Within r2SCAN, orthorhombic TiTa6Rh [Amm2, no. 38] is found to have a ρλ figure of merit along the worst transport axis of 8.37 ×10⁻¹⁶ Ω m². ZrW2(110) deposited on BiFeO3(11-20) was studied in r2SCAN+rVV10, where its shortest distance across the interface equals 2.00 Å and its interface dipole Δ equals -1.03 eV. rhombohedral Cs3KF4 [R3m, no. 160] was studied in SevenNet-l3i5 (machine-learned potential), where its V/N equals 27 Å³/atom. Within PET-MAD-S 1.6 (machine-learned potential), tetragonal Cu2CaGeSe4 [I-42m, no. 121] is found to have a stiffness matrix element C44 of 17.16 GPa, a Poisson's ratio (Voigt–Reuss–Hill average) of 0.383, an isotropic aggregate VP of 3.820 km/s, a transverse wave speed cT in a polycrystalline solid of 1.665 km/s and a Debye temperature from elastic constants of 194.2 K. hexagonal YRhSn [P-62m, no. 189] was studied in r2SCAN, where its interband imaginary permittivity ε″ at 3 eV equals 15 and its interband imaginary permittivity ε″ at 5 eV equals 9.2. orthorhombic LaY3As4 [Cmmm, no. 65] was studied in HSE06, where its theoretical bandgap energy equals 0.0 eV. Within r2SCAN+rVV10, rhombohedral RbBiTe2 [R-3m, no. 166] is found to have an energy offset between the first and second valence bands of 0.07 eV. Within r2SCAN, orthorhombic TiFeAl [Cmcm, no. 63] is found to have a total magnetic moment per atom of 0.4 μB per atom. Within r2SCAN + SOC, C18H10F2N2O4 [P-1] is found to have a r²SCAN energy gap with spin-orbit interaction of 1.31 eV. Within OFR2, cubic CaAg2La [Fm-3m, no. 225] (fixed CaMg2La cell) is found to have a density of states within about 0.2 eV of the Fermi energy of 0.944 states/eV per atom and an average Fermi velocity of 3.814 10⁵ m/s. Within r2SCAN, VRh2Pt [Ama2] is found to have a heat of formation of -0.5 eV per atom. Bi(0001) deposited on La2BiO2(101) was studied in r2SCAN+rVV10, where its ideal work of separation (W_sep) equals 0.62 J m⁻², its shortest distance across the interface equals 3.13 Å and its CPD equals 2.05 eV.